Simulation summary

## Y8Rh3Pt2 (space group Cmmm)
r²SCAN results
worst-axis ρ$_{0λ}$: 21.6 ×10⁻¹⁶ Ω m²

## CaRuN$_3$ (space group P2/m)
r²SCAN results
400–700 nm absorption cross section per volume of a sphere in water in the small-particle limit: 24 μm²/μm³
700–1350 nm absorption cross section per volume of a sphere in water in the small-particle limit: 7.4 μm²/μm³

## P6/mmm YSi2(11-20) on R-3m KErS2(0001)
r2SCAN+rVV10 results
shortest distance across the interface: 3.39 Å
interface dipole potential: 1.87 eV

## AgAuZn$_5$ (space group P4/mmm)
r²SCAN results
average net Bader charge per Ag atom: -0.46 e
average net Bader charge per Au atom: -0.85 e
average net Bader charge per Zn atom: 0.26 e